Computed values

- ε-Fe2N-type W₂C: DFT (PBEsol) cell volume V 111.0 Å³, number of atoms in the cell 9
- Ag₂BeGeSe₄ [No. 82]: HISS+SOC cell volume (Z = 2) 365.8 Å³, volume per atom 22.86 Å³
- NiPd₆Co₂ [No. 69]: r2SCAN meta-GGA volume of the unit cell 497.1 Å³, number of atoms in the cell 36
- Sn₂BaI₆ [No. 166]: r²SCAN+rVV10 cell volume (hexagonal axes, 27 atoms) 1187 Å³, volume per atom 43.97 Å³
- Y4BiAsO4 [Cmmm]: DFT-LDA unit cell volume (Z = 2) 364.0 Å³
- Ga₂InZn₃Ru₈Ti₂ [No. 139]: r2SCAN meta-GGA volume of the conventional unit cell 450.6 Å³, number of formula units Z 2, volume per atom 14.08 Å³
- NaSbSe₂ [No. 166]: r²SCAN50 unit cell volume (hexagonal axes) 302.4 Å³, number of formula units Z 3
- Pd2CuIn [P3m1]: DFT (PBEsol) cell volume V 61.94 Å³, number of atoms in the cell 4